First-principles data

Compound; Symmetry; Theory; Average volume per atom [Å^3/atom]
V₄CrN₅; P6̄m2; PBE; 8.5